| formula | space group | method | average electronic permittivity εel |
|---|---|---|---|
| In₄As₃P | Pmm2, orthorhombic | r2SCAN+rVV10 and r2SCAN | 12.07 |
| CuIn₃P₂Te₂ | P4̄m2, tetragonal | r2SCAN+rVV10 and r2SCAN | 11.34 |
| silver gold selenide (Ag₃AuSe₂) | I4₁32, cubic | r²SCAN | 13.03 |